First-principles data

tetragonal MoGeSi (I4mm, No. 107) | r2SCAN | magnetization M 0.0 μ_B/atom
FeCo3Ge (Cmcm), at 6 GPa | PBEsol | magnetization M 1.3 μ_B/atom
monoclinic Ba<sub>4</sub>NiPd (C2/c, No. 15) | r2SCAN+rVV10 | magnetization M 0.1 μ_B/atom
cubic ScZrCuGa (F-43m, No. 216) | r2SCAN | magnetization M 0.2 μ_B/atom
cubic Ru<sub>2</sub>AlGe (Fm-3m, No. 225) | r2SCAN | magnetization M 0.0 μ_B/atom
orthorhombic YbNiIn<sub>2</sub> (Cmcm, No. 63) | PBEsol | magnetization M 0.0 μ_B/atom
tetragonal MnCo<sub>3</sub>Pt<sub>2</sub>Ni<sub>2</sub> (P-4m2, No. 115) | PBEsol+SOC | magnetization M 1.3 μ_B/atom
cubic MnFeRuSi (F-43m, No. 216) | r2SCAN | magnetization M 0.0 μ_B/atom